First-principles data

According to optB86b-vdW, silver tetrachloroaurate (AgAuCl4) in C2/c, monoclinic has a total spin moment of 0.00 μB per formula unit.

At the r2SCAN level, MnCo2Al4 in P4/mmm, tetragonal shows a total spin moment of 2.70 μB per formula unit.

At the r2SCAN level, PrFeSi2 in P21/m (remark: 4f moments left out) shows a total spin moment of 0.00 μB per formula unit.

According to rev-vdW-DF2, Tl2CaSe2 in R-3m, rhombohedral has a total spin moment of 0.00 μB per formula unit.

According to r2SCAN, NiFeV4O12 in P2/m, monoclinic (remark: the magnetic order is undecided) has a total spin moment of 6.00 μB per formula unit.

At the r2SCAN+U level, CrVTeO6 in P42nm, tetragonal shows a total spin moment of 0.00 μB per formula unit.

According to r2SCAN, TlVO3·H2O in P21 has a total spin moment of 0.00 μB per formula unit.

At the HSE03 level, NaLiCuF6 in P312, trigonal (remark: another spin order may be lower) shows a total spin moment of 1.00 μB per formula unit.

According to r2SCAN, Sc7Hf12TiMo4N24 in P1, triclinic has a total spin moment of 0.00 μB per formula unit.

According to r2SCAN, SmPdSb2 in P4/nmm, tetragonal (remark: 4f moments left out) has a total spin moment of 0.00 μB per formula unit.

At the r2SCAN level, Ta4W4Mo in P-3m1 shows a total spin moment of 0.00 μB per formula unit.

At the r2SCAN level, YCo4B in P6/mmm (remark: the magnetic order is undecided) shows a total spin moment of 4.51 μB per formula unit.